La5AuSe8 (space group I-4) | r2SCAN+rVV10 shifted to the HSE06 gap | refractive index in the long-wavelength limit: 2.97 | ion-clamped dielectric constant: 8.84 | refractive index at a wavelength of 589 nm: 3.79 | zero-frequency electronic birefringence Δn(0): 0.143 | Δn at 589 nm: 0.605 | lowest photon energy with direct absorption coefficient α_dir ≥ 1 μm⁻¹: 2.11 eV
MgGa2Se4 (space group R-3m) | r2SCAN+rVV10 | elastic constant C11: 94.2 GPa | elastic constant C12: 36.4 GPa | elastic constant C13: 12.9 GPa | elastic constant C33: 49.1 GPa | elastic constant C44: 12.7 GPa | elastic constant C14: -1.2 GPa
HfZr2CN2 (100) (space group I4/mmm), 9.7 Å slab | DFT-LDA (remark: doubtful: it includes the strain energy of another functional's geometry) | surface energy σ: 3.49 J/m^2
Sb6S4Se2Te3, isolated sheet | GGA-PBEsol (remark: doubtful) | ionization energy: 4.99 eV
La2Te2S (space group Cmc2_1), electrons in the conduction band | HSE06 + spin-orbit coupling | peak relaxation-time-normalized power factor at 300 K: 3.2 ×10¹⁰ W/(m K² s) | peak relaxation-time-normalized power factor at 600 K: 8.8 ×10¹⁰ W/(m K² s) | peak relaxation-time-normalized power factor at 900 K: 14 ×10¹⁰ W/(m K² s)
Ag2HgSiS3Se (space group Cm) | r²SCAN | atomic volume: 23.1 Å³ per atom
BaSrSn6 (space group P-6m2) | r²SCAN | intraband plasma frequency: 5.28 eV | Fermi-surface rms average of v_F: 9.61 ×10⁵ m/s | ρλ: 18.4 ×10⁻¹⁶ Ω m² | min. plasma freq.: 2.84 eV | largest intraband plasma frequency: 8.22 eV | resistivity × MFP along the best axis: 8.28 ×10⁻¹⁶ Ω m²
otavite (CdCO3) (space group R-3c) | revPBE+D3, Reuss's bound, as under hydrostatic pressure | bulk elastic modulus: 88 GPa; vs experiment: bulk modulus = 97 GPa
Sc3Pt3Zn (space group Cmcm) | r²SCAN | reflectance at 450 nm: 40 % | reflectance at 550 nm: 51 % | reflectance at 633 nm: 57 % | reflectance at 650 nm: 58 %
Ti3VMn2C (space group P4/mmm) | r²SCAN | crystal density: 5.53 g/cm³ | energy relative to competing phases: 61 meV per atom | energy of cohesion: 5.05 eV atom⁻¹ | density of states at the Fermi level: 0.58 per eV per atom
Ti3SbN (space group Cmcm) | r²SCAN | principal component of the electric field gradient at the antimony site: 9.56 ×10²¹ V/m² | η_Q(Sb): 0.77 | magnitude of the Sb quadrupole coupling constant: 126 MHz | highest zero-field quadrupole resonance frequency of the Sb nuclei: 34.5 MHz | principal component of the electric field gradient at the nitrogen site: -0.85 ×10²¹ V/m² | η_Q(N): 0.90
Rh(001) on ZnWO4(010) (wolframite structure) | r2SCAN+rVV10 (remark: this method failed a lab check: a work of adhesion's change between two substrates) | reversible work per unit area to separate the interface into two free surfaces: 1.25 J/m^2 | work of adhesion (lesser of the work of separation and twice the metal surface energy): 1.25 J/m^2 | contact angle: 126 deg
TlNbOBr4 (space group C2) | r2SCAN+rVV10 | effective mass of electrons along the crystallographic c axis: 0.46 m0 | m_e*[010]: 1.4 m0
HfTaW2Si2 (110) (space group Fmm2), 6.5 Å slab | GGA-PBEsol | surface energy σ: 2.53 J/m^2
MgZnSSe (space group P-4m2) | N12 | atomic volume: 22.2 Å³ per atom
Co4GaAl3 (space group Im-3m) | r²SCAN | formation enthalpy: -0.45 eV atom⁻¹